Simulation summary

Within r²SCAN, LiO<sub>5</sub>PbV (space group No. 15) is found to have an energy above the ground-state hull of 62 meV atom⁻¹, an E<sub>coh</sub> per atom of 4.83 eV per atom, a crystallographic density D<sub>x</sub> of 5.09 g cm⁻³ and an energy of formation including the spin-orbit interaction of -1.886 eV per atom.
Within r2SCAN+rVV10, C16H15N2O3P (space group P-1) is found to have an energy above the ground-state hull of 192 meV atom⁻¹, an E<sub>coh</sub> per atom of 5.12 eV per atom and a crystallographic density D<sub>x</sub> of 1.49 g cm⁻³.
CsF<sub>6</sub>FePd (space group No. 149) was studied in r2SCAN+U, where its energy above the ground-state hull equals 43 meV atom⁻¹ and its crystallographic density D<sub>x</sub> equals 3.92 g cm⁻³. Experimentally, CsF6FePd (cubic, Fd-3m) has a density of 4.51 g/cm³ (X-ray).
Within r²SCAN, Cs<sub>2</sub>GdO<sub>4</sub>Y (space group No. 164) is found to have an energy above the ground-state hull of 2 meV atom⁻¹, an E<sub>coh</sub> per atom of 5.46 eV per atom and a crystallographic density D<sub>x</sub> of 6.37 g cm⁻³.
Within r2SCAN+U, Mg<sub>14</sub>O<sub>16</sub>TiV (space group No. 47) is found to have an energy above the ground-state hull of 49 meV atom⁻¹ and a crystallographic density D<sub>x</sub> of 3.80 g cm⁻³.
Cl<sub>4</sub>GaISn (space group No. 12) was studied in r2SCAN+rVV10, where its energy above the ground-state hull equals 31 meV atom⁻¹, its E<sub>coh</sub> per atom equals 3.03 eV per atom, its crystallographic density D<sub>x</sub> equals 3.20 g cm⁻³ and its energy of formation including the spin-orbit interaction equals -1.136 eV per atom.
Cl<sub>5</sub>NpTl (space group No. 15) was studied in r2SCAN+rVV10, where its energy above the ground-state hull equals 44 meV atom⁻¹, its E<sub>coh</sub> per atom equals 3.88 eV per atom, its crystallographic density D<sub>x</sub> equals 4.95 g cm⁻³ and its energy of formation including the spin-orbit interaction equals -1.871 eV per atom.
Br<sub>6</sub>CuMnRb (space group No. 5) was studied in r2SCAN+U+rVV10, where its energy above the ground-state hull equals 83 meV atom⁻¹ and its crystallographic density D<sub>x</sub> equals 3.90 g cm⁻³.
Within r²SCAN, ClFOSr<sub>2</sub> (space group No. 12) is found to have an energy above the ground-state hull of 76 meV atom⁻¹, an E<sub>coh</sub> per atom of 5.00 eV per atom and a crystallographic density D<sub>x</sub> of 3.67 g cm⁻³.
Within r²SCAN, B<sub>2</sub>O<sub>6</sub>PmRb<sub>3</sub> (space group No. 164) (remark: 4f levels left out) is found to have an energy above the ground-state hull of 0.0 meV atom⁻¹ and a crystallographic density D<sub>x</sub> of 4.29 g cm⁻³.
C<sub>10</sub>H<sub>17</sub>O<sub>2</sub>PS (space group No. 5) was studied in r2SCAN+rVV10, where its energy above the ground-state hull equals 137 meV atom⁻¹, its E<sub>coh</sub> per atom equals 4.41 eV per atom and its crystallographic density D<sub>x</sub> equals 1.39 g cm⁻³.
Within r²SCAN, Ag<sub>3</sub>Ca<sub>2</sub>O<sub>6</sub>Ta (space group No. 12) is found to have an energy above the ground-state hull of 0.0 meV atom⁻¹, an E<sub>coh</sub> per atom of 5.30 eV per atom, a crystallographic density D<sub>x</sub> of 6.16 g cm⁻³ and an energy of formation including the spin-orbit interaction of -2.147 eV per atom.
C18H17FN2O (space group P-1) was studied in r2SCAN+rVV10, where its energy above the ground-state hull equals 213 meV atom⁻¹, its E<sub>coh</sub> per atom equals 5.04 eV per atom and its crystallographic density D<sub>x</sub> equals 1.37 g cm⁻³.
PrCl2F (space group P63/mmc) was studied in r2SCAN+rVV10 (remark: 4f levels left out), where its energy above the ground-state hull equals 38 meV atom⁻¹ and its crystallographic density D<sub>x</sub> equals 4.11 g cm⁻³.
Within r2SCAN+U, F<sub>5</sub>MnNa<sub>2</sub> (space group No. 14) is found to have an energy above the ground-state hull of 0.0 meV atom⁻¹ and a crystallographic density D<sub>x</sub> of 3.17 g cm⁻³.
As<sub>6</sub>Ba<sub>3</sub>Si<sub>4</sub> (space group No. 11) was studied in r2SCAN+rVV10, where its energy above the ground-state hull equals 0.0 meV atom⁻¹, its E<sub>coh</sub> per atom equals 4.17 eV per atom and its crystallographic density D<sub>x</sub> equals 4.77 g cm⁻³.
CaS<sub>8</sub>SrY<sub>4</sub> (space group No. 160) was studied in r2SCAN+rVV10, where its energy above the ground-state hull equals 136 meV atom⁻¹, its E<sub>coh</sub> per atom equals 5.62 eV per atom and its crystallographic density D<sub>x</sub> equals 3.21 g cm⁻³.
Cl<sub>6</sub>DyEr (space group No. 5) was studied in r2SCAN+rVV10 (remark: 4f levels left out), where its energy above the ground-state hull equals 25 meV atom⁻¹ and its crystallographic density D<sub>x</sub> equals 3.83 g cm⁻³.
BeO<sub>6</sub>Si<sub>2</sub>Zn (space group No. 72) was studied in r²SCAN, where its energy above the ground-state hull equals 22 meV atom⁻¹, its E<sub>coh</sub> per atom equals 5.90 eV per atom and its crystallographic density D<sub>x</sub> equals 3.08 g cm⁻³.
Within r²SCAN, As<sub>2</sub>Fr<sub>3</sub>O<sub>8</sub>Y (space group No. 164) is found to have an energy above the ground-state hull of 0.0 meV atom⁻¹, a crystallographic density D<sub>x</sub> of 6.23 g cm⁻³ and an energy of formation including the spin-orbit interaction of -2.165 eV per atom.
Within r²SCAN, B<sub>6</sub>GaO<sub>12</sub>PZn<sub>3</sub> (space group No. 160) is found to have an energy above the ground-state hull of 0.0 meV atom⁻¹, an E<sub>coh</sub> per atom of 5.78 eV per atom and a crystallographic density D<sub>x</sub> of 4.15 g cm⁻³.
Cd<sub>3</sub>MgRbSb<sub>3</sub> (space group No. 25) was studied in r2SCAN+rVV10, where its energy above the ground-state hull equals 5 meV atom⁻¹, its E<sub>coh</sub> per atom equals 2.22 eV per atom, its crystallographic density D<sub>x</sub> equals 5.48 g cm⁻³ and its energy of formation including the spin-orbit interaction equals -0.340 eV per atom.
Within r2SCAN+rVV10, Cl<sub>8</sub>Li<sub>2</sub>PbPu (space group No. 2) is found to have an energy above the ground-state hull of 58 meV atom⁻¹, an E<sub>coh</sub> per atom of 3.62 eV per atom, a crystallographic density D<sub>x</sub> of 3.86 g cm⁻³ and an energy of formation including the spin-orbit interaction of -1.897 eV per atom.
AcNa<sub>2</sub>PmTe<sub>4</sub> (space group No. 10) was studied in r2SCAN+rVV10 (remark: 4f levels left out), where its energy above the ground-state hull equals 9 meV atom⁻¹, its crystallographic density D<sub>x</sub> equals 5.60 g cm⁻³ and its energy of formation including the spin-orbit interaction equals -1.588 eV per atom.
Cl<sub>9</sub>Mg<sub>2</sub>MnTl<sub>3</sub> (space group No. 164) was studied in r2SCAN+U+rVV10, where its energy above the ground-state hull equals 16 meV atom⁻¹, its crystallographic density D<sub>x</sub> equals 4.70 g cm⁻³ and its energy of formation including the spin-orbit interaction equals -1.626 eV per atom.
BiIO<sub>6</sub>Pb (space group No. 149) was studied in r²SCAN, where its energy above the ground-state hull equals 74 meV atom⁻¹, its E<sub>coh</sub> per atom equals 3.37 eV per atom, its crystallographic density D<sub>x</sub> equals 7.31 g cm⁻³ and its energy of formation including the spin-orbit interaction equals -0.666 eV per atom.
Within r2SCAN+rVV10, C16H12Mn3N2O16 (space group P-1) is found to have an energy above the ground-state hull of 145 meV atom⁻¹, an E<sub>coh</sub> per atom of 5.29 eV per atom and a crystallographic density D<sub>x</sub> of 2.30 g cm⁻³.
Within r2SCAN+rVV10, Ag<sub>4</sub>BiF<sub>7</sub> (space group No. 12) is found to have an energy above the ground-state hull of 152 meV atom⁻¹, an E<sub>coh</sub> per atom of 3.31 eV per atom, a crystallographic density D<sub>x</sub> of 7.04 g cm⁻³ and an energy of formation including the spin-orbit interaction of -1.470 eV per atom.
Within r2SCAN+rVV10, Ba2SrTe3 (space group Immm) is found to have an energy above the ground-state hull of 11 meV atom⁻¹, an E<sub>coh</sub> per atom of 4.40 eV per atom, a crystallographic density D<sub>x</sub> of 5.01 g cm⁻³ and an energy of formation including the spin-orbit interaction of -2.071 eV per atom.
Within r2SCAN+U, CoMg<sub>6</sub>O<sub>8</sub>Zn (space group No. 123) is found to have an energy above the ground-state hull of 12 meV atom⁻¹ and a crystallographic density D<sub>x</sub> of 4.39 g cm⁻³.
Within r2SCAN+U, Ba2MgNpO6 (space group Fm-3m) is found to have an energy above the ground-state hull of 0.0 meV atom⁻¹ and a crystallographic density D<sub>x</sub> of 7.19 g cm⁻³.
Within r2SCAN+rVV10, Ba5GeBi2 (space group Pnma) is found to have an energy above the ground-state hull of 0.0 meV atom⁻¹, an E<sub>coh</sub> per atom of 3.56 eV per atom, a crystallographic density D<sub>x</sub> of 5.84 g cm⁻³ and an energy of formation including the spin-orbit interaction of -1.012 eV per atom.